| Compound | Symmetry | System | Theory | Remark | Result |
|---|---|---|---|---|---|
| orthorhombic C2ONSF | Pca2_1 | (203) slab | r2SCAN+rVV10 | - | γ_surf 0.15 J/m^2 |
| hexagonal LiBrO4·3H2O | P6_3mc | - | r2SCAN+rVV10 shifted to the HSE06 gap | - | refractive index for 589 nm light polarised normal to the c axis 1.64; refractive index along the c axis at 589 nm 1.61 |
| rhombohedral Ba4Ta2WO12 | R3m | - | r2SCAN meta-GGA | - | electronic part of the relative permittivity (ε_el) 4.44; ionic permittivity 49.3; refractive index (RI) 2.11; Δn 0.111; optical reflectivity at photon energies below E_g 0.127; electronic part of the polarisability (α_el) 34.6 Å³ per formula unit |
| P in place of N at the interface of Pt(001) on GaN(0001) | - | 1.42×10¹⁴ per cm² | HSE06 hybrid DFT | a lone dopant may differ; an idealized interface; the same calculation in r2SCAN failed its lab check on Si and Ge | dopant energy on the N sublattice deep inside GaN, relative to the primary interface site 2.56 eV; total energy with the impurity replacing N in the fourth atomic layer of GaN minus that with it at the main interface site 2.47 eV; ΔE_site (N-substitutional, at interface, main interface site = 0) 0.00 eV |
| Li3TlU2Se6 | C2/m | - | r2SCAN+rVV10 | - | local magnetic moment on U 1.97 μB |
| γ-cupric molybdate | - | - | r2SCAN meta-GGA | - | distance between the nearest molybdenum and oxygen atoms 1.70 Å; distance between the nearest copper and oxygen atoms 1.90 Å |
| tetragonal MgTiPt2Bi2 | I-42d | - | HSE06 hybrid DFT | - | calculated electronic band gap 0.00 eV |
| monoclinic CoSnSe3 | P2_1/m | - | r2SCAN+rVV10 | - | N(E_F) including spin-orbit coupling 0.33 per eV per atom |
| tetragonal ScV2Ga4 | I4/mmm | - | r2SCAN meta-GGA | - | volume 15.7 Å^3/atom |
| orthorhombic TaVMo2B4 | Amm2 | - | r2SCAN meta-GGA | - | optical dielectric constant (real part, 633 nm) -0.65; imaginary part of the dielectric constant at a wavelength of 633 nm 20 |
| rhombohedral Bi2MgMnO6 | R3 | - | r2SCAN+U and HSE06 | signs depend on the cell's orientation | piezoelectric matrix element d11 (strain-charge form) 9.1 pC/N; piezoelectric matrix element d14 (strain-charge form) 15.5 pC/N; piezoelectric matrix element d15 (strain-charge form) 60.6 pC/N; piezoelectric matrix element d22 (strain-charge form) 18.1 pC/N; piezoelectric matrix element d31 (strain-charge form) 3.2 pC/N; piezoelectric matrix element d33 (strain-charge form) 16.4 pC/N |
| orthorhombic TiNb2CN2 | Amm2 | - | DFT (PBEsol) | - | softest optical mode frequency at q = 0 (negative if unstable) 199.2 cm⁻¹ |
| tetragonal Ru2Co3Al5 | P4/mmm | - | r2SCAN meta-GGA | - | N(E) within ~0.4 eV of E_F 0.449 states/eV per atom |
| tetragonal YZrZn2 | P4/mmm | - | r2SCAN meta-GGA | metallic, and in good metals electrons carry most of the heat | κ_e (Wiedemann–Franz, 300 K) 13 W/(m K); Debye temperature 303 K; glass limit of κ_lat 0.72 W/(m K) |
| tetragonal Y2Cu2S5 | P4_2/m | - | PET-OMat-S (machine-learned potential) | - | ΔE_f -1.12 eV/atom |
| hexagonal SrPd2In | P6_3/mmc | +1% [11-20] uniaxial strain | PET-OMat-S (machine-learned potential) | - | elastic strain energy 0.602 meV per atom; stress along the uniaxial loading direction (positive for tension) 0.799 GPa |
| trigonal In2Ga4N5As | P3 | neutral indium self-interstitial, 36-atom supercell, referenced to the pure elements | HSE06 hybrid DFT | doubtful: it includes the strain energy of another functional's geometry | formation enthalpy 8.10 eV |
| tetragonal Li4UO5 | I4/m | mobile holes (h⁺) | r2SCAN+SOC | - | peak thermoelectric power factor per relaxation time at 300 K 11 ×10¹⁰ W/(m K² s); peak thermoelectric power factor per relaxation time at 600 K 24 ×10¹⁰ W/(m K² s); peak thermoelectric power factor per relaxation time at 900 K 33 ×10¹⁰ W/(m K² s) |
| cubic Ba2Ru3O9 | I23 | - | r2SCAN meta-GGA | has imaginary modes; may be too low, without LO-TO splitting | highest lattice vibrational frequency 689 cm⁻¹ |
| pyrochlore Lu2V2O7 | Fd-3m | - | r2SCAN meta-GGA | - | volume 11.1 Å^3/atom |
| rhombohedral K2PuPd3H12 | R-3m | - | r2SCAN meta-GGA | - | modulus of the Pu atomic spin moment with SO coupling 4.20 μB; total spin magnetic moment with spin-orbit coupling 5.22 μB per formula unit |
| tetragonal Li2RuF6 | P4_2/mnm | - | r2SCAN shifted to the HSE06 gap | - | calculated excess of the optical onset over the energy gap 0.89 eV; direct-transition absorption onset at α = 10 × 10⁴ cm⁻¹ 6.05 eV; coefficient of direct absorption for 589 nm light 0.00 per μm; theoretical maximum power conversion efficiency of a 0.5 μm thick solar cell from direct absorption 0.3 % |
| tetragonal Y2Co2Ag | P4/mbm | - | r2SCAN meta-GGA | - | optical absorption per unit volume of a small spherical particle in water between 400 and 700 nm 17 μm²/μm³; optical absorption per unit volume of a small spherical particle in water between 700 and 1350 nm 5.5 μm²/μm³ |
| orthorhombic MgCr2O(PO4)2 | Pnma | - | r2SCAN+U | - | 300 K effective density of valence-band states N_V 7e+20 cm⁻³; splitting between the top valence band and the next same-spin band 0.00 eV; energy separation between the spin-up and spin-down valence-band maxima 1.60 eV |
| NbAl | P21/m | on the lattice of VAl | MS-B86bl | - | N(E) within ~0.2 eV of E_F 0.572 states/eV per atom; ⟨v_F⟩ 4.043 10⁵ m/s |
| NiGaBO4 | Cmcm | - | r2SCAN+U | - | elastic constant C44 92.6 GPa; elastic constant C55 61.7 GPa; elastic constant C66 61.2 GPa |
| CsAu2F7 | C2/c | self-trapped hole | r2SCAN meta-GGA | - | trapping energy E_trap 0.80 eV; level energy relative to the VBM (E − E_VBM) 1.92 eV; distortion energy E_dist 1.12 eV; hopping activation energy E_a 0.35 eV |
| TiNi4Ga | F-43m | - | DFT (PBEsol) | without LO-TO splitting | ω_max(Γ) 436 cm⁻¹ |
| Au5Zn4 | Immm | - | r2SCAN meta-GGA | - | plasma energy 7.76 eV; root-mean-square Fermi velocity 12.2 ×10⁵ m/s; ρ_0λ product 10.3 ×10⁻¹⁶ Ω m²; lowest plasma frequency ω_p 7.42 eV; largest intraband plasma frequency 8.09 eV; product of bulk resistivity and mean free path (ρ_0λ) along the optimal axis 9.44 ×10⁻¹⁶ Ω m² |
| monoclinic CaPbP2O8 | C2/c | - | DFT (PBEsol) | doubtful | refractive index at a wavelength of 589 nm 2.261 |
| amorphous Si63Ca37 oxynitride with 52% N | - | - | r2SCAN+rVV10 | a learned potential made the glass | harmonic phonon specific heat at 100 K 0.245 J g⁻¹ K⁻¹; harmonic phonon specific heat at 150 K 0.396 J g⁻¹ K⁻¹; harmonic phonon specific heat at 200 K 0.521 J g⁻¹ K⁻¹; harmonic phonon specific heat at 250 K 0.623 J g⁻¹ K⁻¹; harmonic phonon specific heat at 300 K 0.705 J g⁻¹ K⁻¹; harmonic phonon specific heat at 400 K 0.825 J g⁻¹ K⁻¹ |
| scheelite-type SrZnF4 | - | zinc self-interstitial | HSE06 hybrid DFT | further charges may be stable | (+2/0) level relative to the valence band maximum 5.55 eV; (+2/0) level's depth below the conduction band minimum 2.05 eV |